Computed values

Task: estimate the DFT (PBEsol) result for orthorhombic Zr₂SiPb (Pmn2₁).
Answer: cell volume V 165.0 Å³, number of atoms in the cell 8 and volume per atom 20.62 Å³